Calculations on Au4 Ga3 In1 Y2 in P$\bar{4}$m2 with r²SCAN yield a N(E$_F$) including spin-orbit coupling of 0.42 per eV per atom.
Calculations on Al5 Ca1 Pd1 Pt1 in Imm2 with r²SCAN yield a N(E$_F$) including spin-orbit coupling of 0.29 per eV per atom.
With r2SCAN+rVV10, we obtain for Au4 Bi5 Ga1 in C2/m a N(E$_F$) including spin-orbit coupling of 0.35 per eV per atom.
With r²SCAN, we obtain for Au6InSn in I4/mmm a N(E$_F$) including spin-orbit coupling of 0.33 per eV per atom.
Calculations on Cs1 O6 W2 in Fd$\bar{3}$m with r²SCAN yield a N(E$_F$) including spin-orbit coupling of 0.44 per eV per atom.
With r²SCAN, we obtain for Si1 Sn6 Ti10 in P$\bar{3}$1m a N(E$_F$) including spin-orbit coupling of 0.67 per eV per atom.
With r²SCAN, we obtain for Bi4 Pt1 Rh3 in P2/m a N(E$_F$) including spin-orbit coupling of 0.61 per eV per atom.
With r²SCAN, we obtain for BaIn2GaSn in Imm2 a N(E$_F$) including spin-orbit coupling of 0.26 per eV per atom.
With r²SCAN, we obtain for Mn2Pt9Cu in P4/mmm a N(E$_F$) including spin-orbit coupling of 0.86 per eV per atom and a binding energy per atom relative to free atoms (SOC included) of 5.09 eV/atom.
With r²SCAN, we obtain for Cu1 Pa1 Se3 in Cmcm a N(E$_F$) including spin-orbit coupling of 0.11 per eV per atom.
Calculations on Cu2 S2 Se1 Tl1 in Cc with r²SCAN yield a N(E$_F$) including spin-orbit coupling of 0.47 per eV per atom.
Calculations on B2 Ir5 Mo1 Sc2 in P4/mbm with r²SCAN yield a N(E$_F$) including spin-orbit coupling of 0.47 per eV per atom.